Calculated properties

Calculations on a random alloy of V$_{0.25}$Ir$_{0.75}$O$_{2}$ (space group P4$_{2}$/mnm) with r²SCAN+U yield an average V–O nearest-neighbor distance of 1.95 angstrom and an average Ir–O nearest-neighbor distance of 1.98 angstrom.
With r²SCAN+U, we obtain for a random alloy of Ni0.75Mg0.25TiO3 (space group R-3) an average Ni–O nearest-neighbor distance of 2.08 angstrom and an average Mg–O nearest-neighbor distance of 2.09 angstrom.